DFT results

DFT (PBEsol) run on Sc₂Mo [P4/nmm] finished: unit cell volume = 122.5 Å³, number of formula units Z = 2, volume per atom = 20.41 Å³
r2SCAN-L run on hexagonal Pd₂Ge finished: unit cell volume = 138.5 Å³, number of atoms in the cell = 9
r2SCAN+rVV10 run on rhombohedral sodium metaniobate [R3c] finished: unit cell volume (hexagonal axes) = 355.2 Å³, number of atoms in the cell = 30, volume per atom = 11.84 Å³
DFT-LDA run on Bi2RuAlO6 [I4/m] finished: cell volume (Z = 2) = 222.0 Å³, volume per atom = 11.10 Å³
r2SCAN meta-GGA run on RbZn₂BO₃H₂ [R32] finished: cell volume V (hexagonal axes, Z = 3) = 380.1 Å³
AM05 run on ScTlSe2 [R-3m] finished: unit cell volume (hexagonal axes, Z = 3) = 308.1 Å³, volume per atom = 25.67 Å³
DFT (PBEsol) run on Ti₃O₂ [R3̄c] finished: unit cell volume (hexagonal axes, Z = 6) = 326.9 Å³
SCAN run on Cd₄As₂Br₃ [Pa3̄] finished: unit-cell volume (Z = 8) = 2047 Å³
DFT-LDA run on W3GaC2 [P63/mmc] finished: unit cell volume = 144.7 Å³, number of formula units Z = 2
MACE-MPA-0 (machine-learned potential) run on NbW2Mo2 [Fmmm] finished: cell volume (Z = 4) = 325.3 Å³
DFT (PBEsol) run on B3AlN2Sb2 [Pmm2] finished: unit cell volume (8 atoms) = 106.9 Å³
MACE-MPA-0 (machine-learned potential) run on HfSnO₄ [Pnc2] finished: unit-cell volume = 148.3 Å³, number of formula units Z = 2, volume per atom = 12.36 Å³